Computed values

[r2SCAN] La₂MnZnAs₂O₂ (P-4m2): r.m.s. amplitude of thermal vibration of As along the c-axis at T = 298 K = 0.087 Å, rms thermal displacement of As atoms normal to the c axis at 298 K = 0.089 Å, r.m.s. amplitude of thermal vibration of O along the c-axis at T = 298 K = 0.097 Å, rms thermal displacement of O atoms normal to the c axis at 298 K = 0.077 Å
[r2SCAN+rVV10] ZnInAlTe₄ (I-4): r.m.s. amplitude of thermal vibration of Zn along the c-axis at T = 298 K = 0.130 Å, rms thermal displacement of Zn atoms normal to the c axis at 298 K = 0.128 Å, r.m.s. amplitude of thermal vibration of In along the c-axis at T = 298 K = 0.125 Å, rms thermal displacement of In atoms normal to the c axis at 298 K = 0.118 Å, r.m.s. amplitude of thermal vibration of Al along the c-axis at T = 298 K = 0.112 Å, rms thermal displacement of Al atoms normal to the c axis at 298 K = 0.124 Å
[r2SCAN] TlBS₃ (P2₁/c): rms displacement of S along the a axis at 298 K = 0.147 Å, root mean square displacement (RMSD) of S along the crystallographic b axis at 298 K = 0.147 Å, r.m.s. amplitude of thermal vibration of S along the c-axis at T = 298 K = 0.124 Å
[r2SCAN] KReF₈ (P4/nmm): r.m.s. amplitude of thermal vibration of K along the c-axis at T = 298 K = 0.196 Å, rms thermal displacement of K atoms normal to the c axis at 298 K = 0.173 Å, r.m.s. amplitude of thermal vibration of Re along the c-axis at T = 298 K = 0.120 Å, rms thermal displacement of Re atoms normal to the c axis at 298 K = 0.127 Å, r.m.s. amplitude of thermal vibration of F along the c-axis at T = 298 K = 0.202 Å, rms thermal displacement of F atoms normal to the c axis at 298 K = 0.181 Å